[DFT (LDA)] D019 Fe3Ge: magnetic moment per formula unit = 5.70 μB
[DFT (r2SCAN)] EuZn2Si2 [#139]: magnetic moment per formula unit = 6.93 μB
[r²SCAN+SOC] HfCrSi2C4 [#156] (remark: another spin order may be lower): total magnetic moment = 2.00 μB per formula unit
[r²SCAN+rVV10] LiZr2Sb3 [#115]: total spin moment = 0.00 μB per formula unit
[hybrid DFT (HSE06)] SmInS2 [#166] (remark: 4f moments left out): net magnetisation per formula unit = 0.00 Bohr magnetons
[hybrid DFT (HSE06)] Mn2OCl2 [#43]: magnetic moment = 0.00 μB per formula unit
[DFT (LDA)] VBr3 [R-3] (remark: other calculations of this phase find no net moment): magnetic moment = 2.0 μB per formula unit
[DFT (r2SCAN)] CuZrF6 [R-3] (remark: another spin order may be lower): net magnetic moment = 1.00 μB/formula unit
[DFT (r2SCAN)] Mn3FePt2 [#65]: net magnetic moment = 0.00 μB/formula unit
[DFT (r2SCAN)] Tl2Pt3SnS6 [#164]: magnetic moment = 0.00 μB per formula unit
[r²SCAN+SOC] L12 USn3 (remark: not the ground state; doubtful): net moment = 1.93 μB/formula unit
[r²SCAN+U] KFeF4 [#88]: net magnetisation per formula unit = 0.00 Bohr magnetons
[DFT (r2SCAN)] Ta3Ru [P4/mmm]: net moment per formula unit = 0.00 μB
[DFT (r2SCAN)] ZrSi2-type HfSi2: net magnetic moment = 0.00 μB per formula unit
[DFT (r2SCAN)] Hf3Si2C [Cmmm]: net magnetic moment = 0.00 μB per formula unit
[r²SCAN+rVV10] Rb3CeU2S6 [#12]: net magnetic moment = 7.00 μB/formula unit